Task: estimate the r²SCAN+rVV10 result for Pt2Bi3 in R-3c.
Answer: reflectivity at 450 nm 59 %, reflectivity at 550 nm 62 %, reflectivity at 633 nm 66 % and reflectivity at 650 nm 67 %

Task: estimate the Meep, on r²SCAN result for In3Te2 in R-3m.
Answer: wire-grid polarisation extinction ratio for 193 nm light 12.3 dB and TM transmittance of the wire-grid polarizer at 193 nm 27 %

Task: estimate the r²SCAN result for RhAsTe in P213.
Answer: optical dielectric constant 21.9, ionic part of the relative permittivity 4.87, n 4.68, Δn 0.000, sub-bandgap reflectance 0.420 and αe 12.5 Å³ per formula unit

Task: estimate the r²SCAN result for CrMnCo2 in P4/mmm.
Answer: ⟨q_Bader⟩(Cr) 0.53 e, ⟨q_Bader⟩(Mn) 0.26 e and ⟨q_Bader⟩(Co) -0.40 e

Q: What does r²SCAN+rVV10 give for PdPtSb2Se2 in Pca21?
A: The volume is 21.5 A^3/atom.

Q: What does r²SCAN+U+rVV10 give for Cu7V6O19 in P-1?
A: The enthalpy of formation is -1.75 eV per atom.

Q: What does r²SCAN+rVV10 give for BiIn2S4 in Imma?
A: The ⟨q_Bader⟩(Bi) is 1.38 e, the ⟨q_Bader⟩(In) is 1.23 e and the ⟨q_Bader⟩(S) is -0.96 e.

Task: estimate the r²SCAN with spin–orbit coupling result for positive charge carriers (holes) in Cu2GeTe3 (copper germanium telluride) in Imm2 (remark: The undoped crystal's own electrons and holes change the coefficient by 10 μV/K or more up to 10²¹ per cm³ at 300 K, up to 10²¹ at 600 K and up to 10²¹ at 900 K, and the second set's often at heavier doping and lower temperature too. Those values, of which some even have their sign reversed, hang on the overlap, and on giving electrons and holes the same relaxation time. r2SCAN can close a real gap).
Answer: Seebeck coefficient α for a doping density of 1e+18/cm³ at 900 K 1 μV K⁻¹, Seebeck coefficient α for a doping density of 1e+19/cm³ at 900 K 2 μV K⁻¹, Seebeck coefficient α for a doping density of 1e+20/cm³ at 900 K 7 μV K⁻¹ and Seebeck coefficient α for a doping density of 1e+21/cm³ at 900 K 48 μV K⁻¹

Q: What does r²SCAN give for Ta2W3Mo2 in C2/m?
A: The ⟨q_Bader⟩(Ta) is 0.66 e, the ⟨q_Bader⟩(W) is -0.34 e and the ⟨q_Bader⟩(Mo) is -0.15 e.

Q: What does r²SCAN give for a (01-12)-oriented Sc4Ni3Ga surface in R-3m (no spin)?
A: The work function φ is 3.29 eV.

Q: What does HSE06+BSE give for CsK2InCl6 in R3 (+1% biaxial strain in the (0001) plane)?
A: The lowest direct exciton binding energy is 1.999 eV, the energy of the lowest optically active exciton is 3.779 eV and the real part of the complex refractive index at 589 nm with excitonic effects is 1.732.

Q: What does dielectric-dependent PBE0 give for amorphous AlPO4 on GaN (remark: a learned potential made the glass)?
A: The calculated insulator bandgap Eg is 9.06 eV.

Task: estimate the r²SCAN result for CaRhIn5 in P4/mmm.
Answer: unscreened free-carrier plasma energy ħω_p 5.07 eV, lowest principal unscreened plasma frequency 4.76 eV, lowest plasmon energy 11.99 eV, LSPR quality factor −ε′/ε″ (λ = 633 nm) 0.48, solar absorptance of an opaque sample 33 % and daylight transmission at 10 nm thickness 19 %

Task: estimate the r²SCAN+rVV10 with HSE06 band edges result for Zn on In's site in MgIn2SnAs4 in I-42m (in the growth that favours it most).
Answer: formation energy (EF = Eg/2) 0.64 eV

Task: estimate the r²SCAN result for Nb14MoGa in P4/mmm.
Answer: imaginary part of the interband dielectric function at 3 eV 18 and imaginary part of the interband dielectric function at 5 eV 17

Q: What does HSE give for KNiPO4·H2O in Pmn21?
A: The calculated bandgap energy is 5.53 eV.

Task: estimate the r²SCAN+rVV10 result for LaSbAs2 in Cm.
Answer: enthalpy of formation -0.92 eV per atom

Task: estimate the r²SCAN result for Gd2O2Se (gadolinium oxyselenide) in P-3m1.
Answer: enthalpy of formation -3.34 eV per atom

Task: estimate the r²SCAN result for Ti2NbSb2 in Cmc21.
Answer: enthalpy of formation -0.42 eV per atom

Task: estimate the HSE result for Al5InAs6 in P-31m (-3% uniaxial strain along [1-100]).
Answer: density of electronic states g(E) within roughly 0.4 eV on either side of the Fermi level 0.224 states/eV per atom, energy difference ΔE with respect to the unstrained lattice 5.691 meV/atom and uniaxial stress (tension positive) -3.050 GPa

Task: estimate the r²SCAN result for Mg6In2N in Fm-3m.
Answer: electron–phonon coupling constant λ 0.41, percentage of the electron-phonon coupling constant λ from the three lowest branches 27 %, superconducting Tc 0.33 K, superconducting critical temperature Tc (anisotropic calculation) 0.37 K, Tc^McMillan 0.41 K and critical temperature Tc estimated with the Allen–Dynes equation 0.42 K

Task: estimate the GGA-PBEsol result for MgZn3Ge4O12 in C2.
Answer: enthalpy of formation -1.75 eV per atom

Q: What does r²SCAN+rVV10 give for BiNbO5 in P-1?
A: The enthalpy of formation is -1.99 eV per atom.

Q: What does r²SCAN with HSE06 band edges give for H_i in devitrite (Na2Ca3Si6O16) (in the growth that favours it most)?
A: The defect formation energy at the valence band maximum (q = +1) is -1.59 eV, the defect formation energy at the valence band maximum (q = 0) is 3.02 eV and the defect formation energy at the valence band maximum (q = -1) is 6.00 eV.

Task: estimate the r²SCAN shifted to the HSE06 gap result for Li2HgInF8 in I-4m2.
Answer: calculated absorption threshold measured from the band-gap energy 0.00 eV, E_onset (direct absorption, α = 10/μm) 1.99 eV and maximum theoretical PV efficiency for a 0.5-micrometer-thick absorber (direct absorption only) 23.2 %

Q: What does r²SCAN give for BaPt3 in R-3m?
A: The ε1 at 633 nm is -3.9 and the imaginary part of the dielectric constant at a wavelength of 633 nm is 9.1.

Q: What does mBEEF give for Sc10In3Te3 in P-62m?
A: The density of electronic states g(E) within roughly 0.4 eV on either side of the Fermi level is 0.777 states/eV per atom.

Q: What does HSE give for YCuSnSe2S in Cmcm?
A: The calculated minimum direct band gap is 2.20 eV, the bandgap calculated with spin–orbit coupling (SOC) is 1.97 eV and the calculated direct band gap with SOC is 2.16 eV.

Task: estimate the r²SCAN result for La3Pt3Ga in C2/m.
Answer: electronic density of states N(EF) with SO coupling 0.65 per eV per atom

Task: estimate the HSE06 with spin–orbit coupling result for n-type carriers in La2ZnO4 in C2/m.
Answer: Seebeck coefficient α for a doping density of 1e+18/cm³ at 300 K -413 μV K⁻¹, Seebeck coefficient α for a doping density of 1e+19/cm³ at 300 K -222 μV K⁻¹ and Seebeck coefficient α for a doping density of 1e+20/cm³ at 300 K -74 μV K⁻¹

Task: estimate the r²SCAN with hybrid band edges result for a-Ga0.7Ba0.3O1.35 on a 4H-SiC substrate (remark: a learned potential made the glass; this method failed a lab check: barrier for electrons).
Answer: conduction band offset (Ga0.7Ba0.3O1.35 relative to 4H-SiC) -0.443 eV

Q: What does r²SCAN+rVV10 give for Ba2ZnBiP in P21/m?
A: The mean on-site force constant Φii of Ba is 59 N/m, the mean on-site force constant Φii of Zn is 87 N/m, the mean on-site force constant Φii of Bi is 66 N/m and the mean on-site force constant Φii of P is 105 N/m.